## In7As2Sb5 (space group R3m, No. 160)
PBEsol results
unit cell volume (hexagonal axes, Z = 3): 1376 Å³
volume per atom: 32.76 Å³

## Hf2NiAl3 (space group R-3m, No. 166)
MACE-MPA-0 (machine-learned potential) results
unit cell volume (hexagonal axes): 295.1 Å³
number of atoms in the cell: 18

## ordered ZnCl1.5Br0.5 (space group P3m1, No. 156)
PET-MAD-S 1.6+D3(BJ) (machine-learned potential) results
cell volume V: 131.3 Å³
number of atoms in the cell: 6

## CuZnAs (space group P6_3mc, No. 186)
LDA results
cell volume: 102.8 Å³
number of formula units Z: 2

## Cs2PtCl6 (space group Fm-3m, No. 225)
r²SCAN results
cell volume V: 1101 Å³
number of formula units Z: 4

## L10 CoPt (space group P4/mmm, No. 123)
PBE results
unit cell volume (2 atoms): 27.04 Å³

## Sr2CoO4 (space group I4/mmm, No. 139)
r²SCAN+rVV10 results
volume of the unit cell (14 atoms): 176.7 Å³
volume per atom: 12.62 Å³

## NbSbS2 (space group R-3m, No. 166)
LDA results
volume of the conventional unit cell (hexagonal axes, Z = 3): 239.5 Å³

## MoV2N (space group C2/m)
r²SCAN results
unit cell volume: 94.31 Å³
number of formula units Z: 2
volume per atom: 11.79 Å³

## HfTiSi (space group P-62m, No. 189)
PBEsol results
cell volume (9 atoms): 150.9 Å³

## Heusler Ru2VGa
r²SCAN results
unit cell volume (16 atoms): 213.1 Å³

## BaScCo4P4 (space group P4/mmm, No. 123)
r²SCAN results
unit cell volume: 152.2 Å³
number of atoms in the cell: 10

## In4Ag7AuBi2Sb2 (space group Cm, No. 8)
PBEsol results
volume of the unit cell: 697.0 Å³
number of formula units Z: 2

## SnN2O6 (space group P2_1, No. 4)
r²SCAN+rVV10 results
volume of the unit cell (72 atoms): 882.7 Å³

## Sr2Pd4As2SbP (space group P4mm)
r²SCAN results
unit-cell volume (10 atoms): 202.9 Å³

## NiAs-type RhTe
PBE results
unit cell volume (4 atoms): 81.55 Å³